Computed values

magnesium mercury tin arsenide (MgHgSn₂As₄) (space group I4̄, #82) was studied in r2SCAN+rVV10, where its incompressibility equals 56 GPa.